DFT results

Crystal; Symmetry; Functional; Result
PbLu2Br2; R-3m; r2SCAN+rVV10; "cell volume V (hexagonal axes) 446.4 Å³; number of atoms in the cell 15"
MnReZr; Imma, no. 74; r2SCAN; "cell volume V 198.0 Å³; number of atoms in the cell 12"
In3Ru6TaZr2; Cmmm, no. 65; HSE06; cell volume V (Z = 2) 393.9 Å³
AgCl6K2Sb; Fm-3m, no. 225; PET-OMat-S (machine-learned potential); cell volume V (Z = 4) 1224 Å³
SeSn2Te; P4/mmm, no. 123; LDA; "cell volume V 112.8 Å³; number of formula units Z 1"
Fr2PdPtO4; Amm2; HSE06; "cell volume V 415.8 Å³; number of atoms in the cell 16"
Rb2NiO2; I4/mmm; r2SCAN+rVV10; cell volume V (10 atoms) 219.7 Å³
Ni2WZn3; P4/mmm, no. 123; r2SCAN; "cell volume V 75.76 Å³; number of atoms in the cell 6; volume per atom 12.63 Å³"